Computed values

AlMoO3 (R-3)
functional: r2SCAN+U
saturation magnetic polarisation Js: 0.00 T
min(E_non-FM) − EFM: -463 meV per magnetic atom